Simulation summary

Within CHGNet 0.3.0 (machine-learned potential), Pb2LuAsO6 (P4/mmm) is found to have a volume of the unit cell of 137.3 Å³, a number of formula units Z of 1 and a volume per atom of 13.73 Å³.

Within r²SCAN+rVV10, VZrGe (I4/mmm) is found to have a conventional cell volume of 203.6 Å³ and a number of formula units Z of 4.

Y2AlPbSi2 (P-1) was studied in AM05, where its cell volume V equals 128.0 Å³ and its number of formula units Z equals 1.

Within PET-MAD-S 1.6 (machine-learned potential), Ga4BP5 (I-4) is found to have a volume of the unit cell (Z = 2) of 363.0 Å³.

Sc2FeZn4Ge2 (I4/mmm) was studied in GGA-PBEsol, where its conventional cell volume (18 atoms) equals 295.4 Å³ and its volume per atom equals 16.41 Å³.

CsRh8Al6Te2 (P4/mmm) was studied in r²SCAN, where its volume of the unit cell (Z = 1) equals 299.4 Å³.

Within r²SCAN+rVV10, TlSrCdBr5 (C2/c) is found to have a conventional cell volume (32 atoms) of 1168 Å³.

PbZnO2 (P4mm) was studied in rev-vdW-DF2, where its volume of the unit cell (Z = 1) equals 65.46 Å³.

Sn3PbO8 (C2/c) was studied in r²SCAN+rVV10, where its volume of the unit cell equals 584.6 Å³ and its number of atoms in the cell equals 48.

Within HSE, Cu2RuW (I-4m2) is found to have a unit cell volume of 104.5 Å³, a number of atoms in the cell of 8 and a volume per atom of 13.06 Å³.

ZrNbMn4 (R3m) was studied in r²SCAN, where its unit cell volume (hexagonal axes) equals 283.3 Å³ and its number of formula units Z equals 3.

HgZnCd4Se6 (Cm) was studied in GGA-PBEsol, where its volume of the conventional unit cell (24 atoms) equals 652.9 Å³.